Calculated properties

* Zr₂MoTe₆ (No. 12): rev-vdW-DF2 cell volume 499.1 Å³, number of formula units Z 2
* MgBeGeSe₄ (No. 82): r²SCAN+rVV10 cell volume 326.5 Å³, number of atoms in the cell 14
* SrAl2O4 (P21/m): PBE0 cell volume 154.7 Å³, number of formula units Z 2
* CaAu2O4 (I41/a): B3LYP cell volume 379.1 Å³, number of atoms in the cell 28
* InPO2 (R-3m): SevenNet-l3i5 (machine-learned potential) (remark: doubtful: it relaxed to a cell whose proportions differ from the given one's by over 8%) cell volume (hexagonal axes, Z = 3) 185.8 Å³
* ordered MnNi₂In₀.₅Ga₀.₅ (No. 166): PBEsol cell volume (hexagonal axes) 298.7 Å³, number of atoms in the cell 24
* V₉Se₈ (No. 1): PBEsol cell volume (Z = 1) 274.6 Å³
* tungsten diarsenide (No. 36): PBEsol cell volume 201.8 Å³, number of atoms in the cell 12
* C₉H₁₁N₃O₃S₂ (No. 2): r²SCAN+rVV10 cell volume 537.6 Å³, number of atoms in the cell 56
* IrPtAl₂ (No. 47): r²SCAN+SOC cell volume (4 atoms) 55.64 Å³
* C₂₄H₂₀O₄ (No. 14): r²SCAN+D4 cell volume 874.7 Å³, number of formula units Z 2, volume per atom 9.111 Å³
* CoPd₂Zn (No. 99): r²SCAN cell volume (Z = 1) 54.11 Å³